Simulation summary

The (010) surface of La3Ge2Si (Cmcm) was studied in DFT (r2SCAN) (remark: on (010), with the saddle 0.71 eV below the gas), where its dissociative adsorption barrier of gas-phase N$_2$ (r2SCAN) equals 0.00 eV.